DFT results

r²SCAN+U gives Ti$_2$NbO$_6$ [#136] a magnetic moment of 1.00 μB/formula unit.
AM05 gives Ba$_3$Hf$_2$MnO$_9$ [#164] (remark: other calculations of this phase find no net moment) a magnetic moment of 3.0 μB/formula unit.
r2SCAN predicts that Mn$_2$IrPt [#12] (remark: not the ground state) has a net magnetic moment of 6.94 μB/formula unit.
HSE06 gives Ti$_4$Ir$_2$Co [#166] (remark: another spin order may be lower) a total magnetic moment per formula unit of 1.07 μB.
r²SCAN+rVV10 gives Sc$_3$BeB$_5$ [#155] a magnetic moment of 0.00 μB/formula unit.
r²SCAN+rVV10 predicts that KVBr$_6$ [#82] has a total magnetic moment per formula unit of 0.00 μB.
r2SCAN predicts that LaSc$_2$ [#12] has a total moment μ$_{tot}$ of 0.00 μB per formula unit.
r²SCAN+rVV10 predicts that Li$_2$BeGeO$_4$ [#14] has a magnetic moment per formula unit of 0.00 μB.
HSE06 predicts that U$_4$Ir$_4$GaSn [#83] (remark: another spin order may be lower) has a magnetic moment of 8.16 μB/formula unit.
r²SCAN+D4 gives YCl$_3$ [#12] a magnetic moment of 0.00 μB per formula unit.
r2SCAN predicts that LiCdCoF$_6$ [#15] (remark: other calculations of this phase find no net moment) has a magnetic moment per formula unit of 4.00 μB.
PBE predicts that CaLaTa$_2$N$_4$ [#10] has a magnetic moment of 0.00 μB/formula unit.
r²SCAN+rVV10 predicts that Cu6Al5IrTe12 [I-4] has a total magnetic moment per formula unit of 0.00 μB.
revPBE predicts that MnCo$_3$Si$_4$ [#146] has a net magnetic moment of 1.73 μB/formula unit.
r2SCAN predicts that CaMgPt [#62] has a total magnetic moment of 0.00 μB per formula unit.
r2SCAN gives Mn$_2$NiIr [#119] a total magnetic moment of 0.00 μB/formula unit.